[r²SCAN] ThO2 [Fm-3m], at 600 K: cubic-to-harmonic force ratio in percent at classical thermal displacements = 17, percent 4-phonon contribution to τ⁻¹ of heat-carrying phonons = 7, off-diagonal contribution to lattice thermal conductivity in percent = 6
[r²SCAN] orthorhombic perovskite AlScO₃, at 300 K: cubic-to-harmonic force ratio in percent at classical thermal displacements = 12, percent 4-phonon contribution to τ⁻¹ of heat-carrying phonons = 7, off-diagonal contribution to lattice thermal conductivity in percent = 6
[r2SCAN+rVV10] defect chalcopyrite In₂ZnSe₄, at 600 K: cubic-to-harmonic force ratio in percent at classical thermal displacements = 27, percent 4-phonon contribution to τ⁻¹ of heat-carrying phonons = 18, off-diagonal contribution to lattice thermal conductivity in percent = 5
[r²SCAN] titanite-type CaSi₂O₅ [C2/c, no. 15], at 600 K: cubic-to-harmonic force ratio in percent at classical thermal displacements = 17, percent 4-phonon contribution to τ⁻¹ of heat-carrying phonons = 8, off-diagonal contribution to lattice thermal conductivity in percent = 17